orthorhombic NiAl2 (space group Immm); DFT (LDA); unit cell volume: 76.67 Å³; number of formula units Z: 2; volume per atom: 12.78 Å³
tetragonal RbFe(CO3)2 (space group P-421m); DFT-r2SCAN; volume of the conventional unit cell (Z = 2): 302.6 Å³
tetragonal SrCaSi (space group P42/mmc); vdW-DF3-opt1; unit cell volume (Z = 2): 196.1 Å³
δ-Pd2Al3; DFT-PBEsol; unit cell volume: 78.87 Å³; number of atoms in the cell: 5
orthorhombic LiAuSn (space group Pnma); DFT-r2SCAN; unit cell volume (Z = 4): 241.8 Å³
rhombohedral Cd3S2Se (space group R3m); DFT-r2SCAN; unit-cell volume (hexagonal axes, 36 atoms): 954.2 Å³
orthorhombic La5Sn2Sb2 (space group Cmce); r2SCAN+rVV10; volume of the unit cell: 1190 Å³; number of formula units Z: 4
orthorhombic Li4ZnCuAl2 (space group Cmmm); N12; unit cell volume (16 atoms): 232.8 Å³